PET-OMat-S (machine-learned potential) gives GaRu3 (#194) a cell volume V of 112.2 Å³ and a number of atoms in the cell of 8.